## BaW₂O₆ in C2/m, temp. 300 K
r2SCAN+U results
intragranular κ_lat along the a axis (grain size 100 nm): 3.3 W/m·K
lattice thermal conductivity along the b axis within a single 100 nm grain: 3.7 W/m·K
κL ∥ c (within one 100 nm grain): 1.7 W/m·K

## Gd₆BiO₁₂ in R3̄, temp. 300 K
r²SCAN results
remark: metallic, and in good metals electrons carry most of the heat; the lattice part leaves out scattering by electrons, so may be too high
intragranular κ_lat along the a axis (grain size 100 nm): 3.5 W/m·K
lattice thermal conductivity along the b axis within a single 100 nm grain: 3.5 W/m·K
κL ∥ c (within one 100 nm grain): 3.9 W/m·K